Computed values

Calculations on hexagonal La$_{2}$O$_{2}$S (biaxially strained by +1.5% in the (0001) plane) with PBEsol yield an out-of-plane strain ε$_{⊥}$ for the (0001) orientation of -1.314 %.

With rev-vdW-DF2, we obtain for Ge2STe (space group R3m) (+0.75% biaxial strain in the (0001) plane) an out-of-plane strain ε$_{⊥}$ for the (0001) orientation of -0.903 %.

Calculations on rhombohedral LaAlO$_{3}$ (biaxially strained by -0.5% in the (0001) plane) with PBEsol yield an out-of-plane strain ε$_{⊥}$ for the (0001) orientation of 0.239 %.

Calculations on GaBPSb (space group P3m1, no. 156) (biaxially strained by +3% in the (0001) plane) with PBEsol (remark: doubtful) yield an out-of-plane strain ε$_{⊥}$ for the (0001) orientation of -0.534 %.

Calculations on w-AlN (biaxially strained by +1% in the (0001) plane) with PBEsol yield an out-of-plane strain ε$_{⊥}$ for the (0001) orientation of -0.635 %.

Calculations on α-Ta$_{2}$C (space group P$\bar{3}$m1, no. 164) (biaxially strained by -3.6% in the (0001) plane) with PBEsol yield an out-of-plane strain ε$_{⊥}$ for the (0001) orientation of 2.165 %.

Calculations on wurtzite MgSe (space group P6$_{3}$mc, no. 186) (biaxially strained by +1% in the (0001) plane) with PBEsol yield an out-of-plane strain ε$_{⊥}$ for the (0001) orientation of -1.073 %.

With PBEsol, we obtain for ZnSiN$_{2}$ (space group P3m1, no. 156) (biaxially strained by -1% in the (0001) plane) an out-of-plane strain ε$_{⊥}$ for the (0001) orientation of 0.462 %.

With PBE, we obtain for GaAl$_{3}$Sb$_{4}$ (space group R3m, no. 160) (biaxially strained by +1.5% in the (0001) plane) an out-of-plane strain ε$_{⊥}$ for the (0001) orientation of -0.722 %.

Calculations on BeZnSe2 (space group R3m) (+1% biaxial strain in the (0001) plane) with PBEsol yield an out-of-plane strain ε$_{⊥}$ for the (0001) orientation of -0.543 %.

With PBEsol, we obtain for MgZnO$_{2}$ (space group P3m1, no. 156) (biaxially strained by -2% in the (0001) plane) an out-of-plane strain ε$_{⊥}$ for the (0001) orientation of 2.186 %.

Calculations on rhombohedral BaTiO3 (space group R3m) (+0.5% biaxial strain in the (0001) plane) with r²SCAN yield an out-of-plane strain ε$_{⊥}$ for the (0001) orientation of -0.131 %.

With r²SCAN, we obtain for O3-NaCoO$_{2}$ (biaxially strained by +1% in the (0001) plane) an out-of-plane strain ε$_{⊥}$ for the (0001) orientation of -0.614 %.

With r²SCAN, we obtain for IrAl3 (space group P63/mmc) (-1.5% biaxial strain in the (0001) plane) an out-of-plane strain ε$_{⊥}$ for the (0001) orientation of 0.434 %.

With PBEsol, we obtain for wurtzite ZnO (space group P63mc) (+1% biaxial strain in the (0001) plane) an out-of-plane strain ε$_{⊥}$ for the (0001) orientation of -1.046 %.

With LDA, we obtain for AsRuO3 (space group R3m) (+0.8% biaxial strain in the (0001) plane) an out-of-plane strain ε$_{⊥}$ for the (0001) orientation of -1.271 %.

With PBEsol, we obtain for LuAuGe (space group P63mc) (+1.5% biaxial strain in the (0001) plane) an out-of-plane strain ε$_{⊥}$ for the (0001) orientation of -1.135 %.

Calculations on SrHgO2 (space group R-3m) (+0.75% biaxial strain in the (0001) plane) with r²SCAN yield an out-of-plane strain ε$_{⊥}$ for the (0001) orientation of -0.376 %.